First-principles data

We ran r2SCAN on NbAuZn2 [P4/mmm] and found that its shear modulus G is 51.5 GPa, its elastic modulus is 138 GPa, its Poisson's ratio ν is 0.34, its crystal density is 11.1 g cm⁻³, its bulk modulus of elasticity is 147 GPa and its AU is 1.4.

When interstitial hydrogen (H_i) in Sc6Ta2C7 [C2/m] is calculated with r2SCAN, the binding energy (BE) of one additional H atom is 1.44 eV, the effective volume of one added hydrogen atom is -1.3 Å^3 and the change in total magnetization of the cell upon insertion of one H atom is -0.94 μ_B.

When Mg8Zn [I4/mmm] is calculated with r2SCAN, the CIE L* is 97, the a* coordinate in CIELAB color space is 0.00, the CIELAB b* is 0.00 and the CIELAB chroma C* is 0.00.

When Cs2CaNiCl6 [R-3m] is calculated with r2SCAN+U+rVV10, the zz component of the Ca electric-field-gradient tensor in its principal axis system is -0.59 ×10²¹ V/m², the calcium electric field gradient (EFG) asymmetry parameter is 0.01, the absolute value of eQV_zz/h at the calcium nucleus is 0.585 MHz and the maximum calcium nuclear quadrupole resonance (NQR) frequency is 0.125 MHz.

When K2AuLiS2 [C2/m] is calculated with PBEsol, the formation energy is -0.91 eV/atom.

When Li2In2SiSe6 [Cc] is calculated with r2SCAN+rVV10, the nearest-neighbour Si–Se distance is 2.25 Å, the nearest-neighbour In–Se distance is 2.60 Å and the nearest-neighbour Li–Se distance is 2.62 Å.

When arsenic on the aluminum site (As_Al) in CuAu-I GaAlAs2 (in the growth regime where the defect forms most readily) is calculated with r2SCAN with HSE06 band edges, the E_f(q = +2, EF = E_VBM) is 0.06 eV, the E_f(q = +1, EF = E_VBM) is 0.56 eV, the E_f(q = 0, EF = E_VBM) is 1.52 eV, the E_f(q = -1, EF = E_VBM) is 3.51 eV and the E_f(q = -2, EF = E_VBM) is 5.58 eV.

We ran HSE06 on YRh2NiB [P4/mmm] and found that its theoretical Eg is 0.00 eV.